Within r2SCAN with HSE06 band edges, interstitial V in tetragonal zircon BiVO4 [I41/amd] (in the growth that favours it most) (remark: further charges may be stable) is found to have an energy of formation for net charge +5 with the electron chemical potential at the VBM of -8.93 eV, an energy of formation for net charge +4 with the electron chemical potential at the VBM of -7.47 eV, an energy of formation for net charge +3 with the electron chemical potential at the VBM of -5.72 eV and an energy of formation for net charge +2 with the electron chemical potential at the VBM of -3.40 eV. MgGeS2 [R-3m] was studied in GGA-PBEsol (remark: without LO-TO splitting), where its ω_max(Γ) equals 271 cm-1. Within OFR2, tetragonal RhPd₅ (110) [P4/mmm, No. 123] (slab thickness = 7.7 Å) (remark: doubtful) is found to have a density of states N(E) averaged over approximately EF ± 0.2 eV of 2.027 states/eV per atom. Within r²SCAN, orthorhombic GeSi₄C [Imm2, No. 44] (uniaxial [010] strain of +2.4%) is found to have a density of states N(E) averaged over approximately EF ± 0.2 eV of 0.016 states/eV per atom, a strain-induced change in total energy of 6.671 meV atom⁻¹ and an axial stress under uniaxial loading (tensile positive) of 5.173 GPa. Within r²SCAN, InGa4N5 [Cmc21] is found to have a phonon thermal conductivity κph in the direction where it is highest, from the Boltzmann equation with r2SCAN at 300 K of 83.35 W/(m·K). orthorhombic RbBrO₄ [Pnma, No. 62] was studied in r²SCAN, where its formation energy from the elements equals -0.43 eV atom⁻¹. tetragonal Ga₃Al₂N₂P₃ [I4̄m2, No. 119] was studied in r2SCAN+SOC, where its calculated maximum gap around the Fermi energy equals 0.361 eV and its calculated E_gap (HOMO-LUMO) equals 0.361 eV. C18H16N2O4 [P-1] (at 4.5 GPa) was studied in r2SCAN+D3(BJ)-ATM (remark: doubtful), where its hole effective mass (harmonic mean over directions) equals 3.177 mₑ. Within r²SCAN, tetragonal TiTa₂O₆ [P4₂/mnm, No. 136] is found to have an atomic volume of 11.6 Å³ per atom. Within r2SCAN+rVV10, monoclinic Ca₂P₂O₇ [C2/c, No. 15] is found to have a calculated electronic band gap of 5.92 eV. As measured, Ca2P2O7 (phase not stated) has an optical gap of 8.3 eV. Within r2SCAN+rVV10, LiF(100) grown on LaOF(100), coincidence cell 2 is found to have a work of interfacial separation of 0.494 J m⁻², a d_min (film–substrate) of 1.99 Å and a potential step due to the interface dipole of 0.374 eV. Within r2SCAN+U+rVV10, SrBiFeTiO6 [R3] is found to have a crystallographic density Dx of 6.74 g/cc and a formation energy ΔEcp relative to the most competing phases of 21 meV atom⁻¹. Within HSE06 with spin–orbit coupling, p-type carriers in orthorhombic Ba₂PtO₃ [Immm, No. 71] is found to have a maximum S²σ/τ at 300 K of 12 ×10¹⁰ W/(m K² s), a maximum S²σ/τ at 600 K of 30 ×10¹⁰ W/(m K² s) and a maximum S²σ/τ at 900 K of 44 ×10¹⁰ W/(m K² s). MgBi2 [C2/m] was studied in r2SCAN+rVV10, where its shortest Mg–Bi bond length equals 3.06 Å and its Bi–Bi nearest-neighbor distance equals 3.15 Å. Within r2SCAN+rVV10, C15H13HgNOS2 [Cc] is found to have an O quadrupolar coupling magnitude of 10.1 MHz and a highest pure quadrupole resonance frequency of oxygen of 3.03 MHz. orthorhombic BaCaSi₄ [Pbam, No. 55] was studied in r²SCAN, where its partial DOS of Ba 5d states at EF per eV and Ba atom equals 0.51, its partial DOS of Ca 3d states at EF per eV and Ca atom equals 0.47 and its partial DOS of Si 3p states at EF per eV and Si atom equals 0.29. Within r2SCAN+U, tetragonal UGeMoO₆ [P4₂nm, No. 102] is found to have a m*_DOS (electrons) of 1.9 mₑ, an effective density of states in the conduction band at 300 K of 6.8e+19 cm⁻³, an energy offset of the next same-spin conduction band of 0.00 eV, an energy offset to the CBM of the other spin channel of 0.07 eV, an effective mass of a hole (m*h) of 7.7 mₑ and an effective hole mass for density of states calculations of 11 mₑ. Within r²SCAN, orthorhombic Ba₃Ag₂Zn₉ [Immm, No. 71] is found to have a width of the energy range where the principal components of Re ε differ in sign of 0.00 eV and a mean ε2 over 800–2500 nm (interband only, no Drude term) of 35. N-type carriers in monoclinic AgBiSnS₃ [P2₁/m, No. 11] was studied in r2SCAN with spin–orbit coupling (remark: The undoped crystal's own electrons and holes change the coefficient by 10 μV/K or more up to 10¹⁸ per cm³ at 900 K, and the second set's often at heavier doping and lower temperature too. Those values hang on the gap, and on giving electrons and holes the same relaxation time. r2SCAN usually makes a gap too narrow. HSE06 gives these bands a gap of 1.23 eV), where its Seebeck coefficient α for a doping density of 1e+18/cm³ at 300 K equals -539 μV/K, its Seebeck coefficient α for a doping density of 1e+19/cm³ at 300 K equals -342 μV/K, its Seebeck coefficient α for a doping density of 1e+20/cm³ at 300 K equals -160 μV/K and its Seebeck coefficient α for a doping density of 1e+21/cm³ at 300 K equals -65 μV/K. Within r2SCAN with HSE06 band edges, Zn on the S site in zinc-blende ZnS [F4̄3m, No. 216] is found to have a no. of unpaired e⁻ (charge +2) of 0.00, a no. of unpaired e⁻ (charge +1) of 1, a no. of unpaired e⁻ (charge 0) of 0.00 and a no. of unpaired e⁻ (charge -1) of 1. hexagonal Hf₂ZrW₃N₆ [P6̄2m, No. 189] was studied in TPSS, where its density of states N(E) averaged over approximately EF ± 0.4 eV equals 0.216 states/eV per atom. Within HSE, monoclinic RbPaOBr₄ [C2/m, No. 12] is found to have a calculated single-layer band gap of 3.84 eV. Within r2SCAN with spin–orbit coupling, Y2S3 [Pnma] (remark: The undoped crystal's own electrons and holes change the coefficient by 10 μV/K or more up to 10¹⁸ per cm³ at 900 K, and the second set's often at heavier doping and lower temperature too. Those values hang on the gap, and on giving electrons and holes the same relaxation time. r2SCAN usually makes a gap too narrow. HSE06 gives these bands a gap of 1.44 eV) is found to have a S_undoped(600 K) with DOS scattering of -683 μV/K and a S_undoped(900 K) with DOS scattering of -526 μV/K. rhombohedral Ni₂Bi₃ [R3̄c, No. 167] was studied in r²SCAN, where its mean ε2 over 800–2500 nm (interband only, no Drude term) equals 71. Ge replacing Sb (next to 1 Al, 1 Ga and 2 In) in monoclinic InGaAlSb₃ [Cm, No. 8] (1 in every 18 substituted) was studied in r²SCAN, where its lattice parameter a equals 14.67 Å, its b-axis length equals 4.411 Å, its c equals 6.284 Å, its average distance from the dopant site to its 4 nearest neighbors equals 2.546 Å and its relative change in volume per atom equals -1.221 %. Y2InS [P63/mmc] was studied in r²SCAN, where its crystallographic density Dx equals 5.34 g/cc, its formation energy ΔEcp relative to the most competing phases equals 40 meV atom⁻¹, its cohesion energy equals 4.81 eV atom⁻¹ and its D(EF) equals 0.50 per eV per atom. Within r2SCAN+rVV10, TbMg(110) grown on PtSn₂(110) is found to have a work of interfacial separation of 2.27 J m⁻², a d_min (film–substrate) of 2.78 Å and a contact potential Vc of -0.79 eV. Within r2SCAN+U, triclinic Sr₆Cr₂RuO₁₂ [P1̄, No. 2] is found to have a mean Bader effective charge QB of Sr of 1.59 e, a mean Bader effective charge QB of Cr of 1.98 e, a mean Bader effective charge QB of Ru of 2.06 e and a mean Bader effective charge QB of O of -1.30 e. Within r2SCAN+rVV10, tetragonal Ba₂Cu₃AgSb₄ [P4̄m2, No. 115] is found to have a Vzz at the Ba nucleus of 2.82 ×10²¹ V/m², an EFG asymmetry parameter η at the Ba site of 0.07, a Ba quadrupolar coupling magnitude of 16.1 MHz, a highest pure quadrupole resonance frequency of barium of 8.05 MHz, a Vzz at the Ag nucleus of -0.41 ×10²¹ V/m² and an EFG asymmetry parameter η at the Ag site of 0.00. Na2Pb2MgO6 [C2/m] was studied in r²SCAN, where its hull distance equals 41 meV atom⁻¹, its cohesion energy equals 4.00 eV atom⁻¹, its crystallographic density Dx equals 6.40 g/cc and its spin-orbit-corrected formation energy per atom equals -1.545 eV atom⁻¹. Within r2SCAN+rVV10, monoclinic K₃PmSm₂Se₆ [C2/m, No. 12] is found to have an E(VB) − E(VB−1) of 0.00 eV. Zr4Ru3Ir [Pmmm] was studied in r²SCAN, where its small-sphere absorption in water over the 400–700 nm range equals 12 μm²/μm³ and its small-sphere absorption in water over the 700–1350 nm range equals 5.3 μm²/μm³.